DFT results

r2SCAN gives BaBiI (P4/nmm) a least plasma energy over polarisations of 0.15 eV, a share of sunlight that a flat surface absorbs of 45 %, a plasmonic quality −ε1/ε2 at 633 nm of 0.00, a reflectance at 633 nm of 64 % and a transmittance of daylight through a film 10 nm thick of 85 %.
scattering in proportion to the density of states in r2SCAN with spin-orbit coupling predicts that Tl2SeCl6 (Fm-3m) (temperature: 600, doping: 21) has a Seebeck coefficient with 10²¹ electrons per cm³ at 600 K, with scattering in proportion to the density of states of -30 μV/K and a Seebeck coefficient with 10²¹ holes per cm³ at 600 K, with scattering in proportion to the density of states of 260 μV/K.
rVV10 predicts that the (001) surface of Pd (Fm-3m) (9.7 Å film) (remark: doubtful: it includes the strain energy of another functional's geometry) has a surface energy of 1.73 J/m2. When Pd (fcc, Fm-3m) is measured, the mean surface energy is 2.1 J/m².
r2SCAN+rVV10 gives cubic CdO2 a volume of 12.3 Å³/atom.
r2SCAN+U gives Ni7V2O11 (Cm) a formation energy of -1.55 eV/atom.
PBEsol predicts that Tl (P63/mmc) has a lowest optical phonon at the zone centre (negative if imaginary) of 31.73 cm⁻¹.
r2SCAN predicts that KRhF7 (C2/m) has a density of 3.39 g/cm³, an energy above competing phases of 61 meV/atom and a cohesive energy of 3.16 eV/atom.
r2SCAN gives GaAsO4 (I-4) a density of 3.57 g/cm³, an energy above competing phases of 15 meV/atom and a cohesive energy of 4.48 eV/atom. In the lab, GaAsO4 (hexagonal, P3121) shows a density of 4.2 g/cm³.